DFT results

Crystal  Space group  Theory  Result
half-Heusler MgNiBi  F-43m  r²SCAN  mean on site force constant (Mg) 68 N/m; mean on site force constant (Ni) 85 N/m; mean on site force constant (Bi) 115 N/m
Rb2IrF6  P-3m1  r²SCAN  mean on site force constant (Rb) 35 N/m; mean on site force constant (Ir) 810 N/m; mean on site force constant (F) 118 N/m
CuMg4O5  C2/m, No. 12  r²SCAN  mean on site force constant (Cu) 190 N/m; mean on site force constant (Mg) 187 N/m; mean on site force constant (O) 190 N/m
monoclinic NaNiO2  -  r2SCAN+U  mean on site force constant (Na) 83 N/m; mean on site force constant (Ni) 376 N/m; mean on site force constant (O) 202 N/m
beta-Cd(OH)2  -  r2SCAN+rVV10  mean on site force constant (Cd) 148 N/m; mean on site force constant (O) 357 N/m; mean on site force constant (H) 279 N/m
double perovskite La2FeCrO6  P2_1/c, No. 14  r2SCAN+U  mean on site force constant (La) 177 N/m; mean on site force constant (Fe) 241 N/m; mean on site force constant (Cr) 353 N/m; mean on site force constant (O) 169 N/m
Sr2ZrVO6  P-1  r2SCAN+U  mean on site force constant (Sr) 97 N/m; mean on site force constant (Zr) 373 N/m; mean on site force constant (V) 346 N/m; mean on site force constant (O) 174 N/m
ordered Cd0.8Zn0.2O  R3m, No. 160  r²SCAN  mean on site force constant (Cd) 154 N/m; mean on site force constant (Zn) 123 N/m; mean on site force constant (O) 161 N/m
Au2Ga2Se3S  C2  r²SCAN  mean on site force constant (Au) 94 N/m; mean on site force constant (Ga) 139 N/m; mean on site force constant (Se) 132 N/m; mean on site force constant (S) 157 N/m
Ba4Fe2S4I5  I4/m, No. 87  r2SCAN+rVV10  mean on site force constant (Ba) 52 N/m; mean on site force constant (Fe) 204 N/m; mean on site force constant (S) 122 N/m; mean on site force constant (I) 36 N/m
CaMgAg  Pnma, No. 62  r²SCAN  mean on site force constant (Ca) 50 N/m; mean on site force constant (Mg) 52 N/m; mean on site force constant (Ag) 46 N/m
SrBiCuS3  P2_1/m, No. 11  r²SCAN  mean on site force constant (Sr) 65 N/m; mean on site force constant (Bi) 95 N/m; mean on site force constant (Cu) 42 N/m; mean on site force constant (S) 83 N/m
Ti2Pd2InSb  I-42d, No. 122  r²SCAN  mean on site force constant (Ti) 126 N/m; mean on site force constant (Pd) 164 N/m; mean on site force constant (In) 147 N/m; mean on site force constant (Sb) 168 N/m
Mg4NiO5  C2/m, No. 12  r2SCAN+U  mean on site force constant (Mg) 191 N/m; mean on site force constant (Ni) 206 N/m; mean on site force constant (O) 198 N/m
BaFe2(P2O7)2  P-1, No. 2  r2SCAN+U  mean on site force constant (Ba) 77 N/m; mean on site force constant (Fe) 264 N/m; mean on site force constant (P) 1007 N/m; mean on site force constant (O) 361 N/m
EuGa2As2O7  R32  r²SCAN  mean on site force constant (Eu) 93 N/m; mean on site force constant (Ga) 388 N/m; mean on site force constant (As) 401 N/m; mean on site force constant (O) 240 N/m